Computed values

| compound | symmetry | theory | remark | directional harmonic mean hole mass ⟨1/m_h*⟩⁻¹ [m0] |
|---|---|---|---|---|
| Hf₂TiS₃Se₃ | P3m1 | r2SCAN+D3(BJ) | - | 0.213 |
| LiSeO₃F | C2/m | MS-B86bl | doubtful | 7.009 |
| Cd2BiSbO6 | R-3 | r2SCAN | - | 1.346 |
| MgTiSe3 | R-3 | MS-PBEl | - | 0.365 |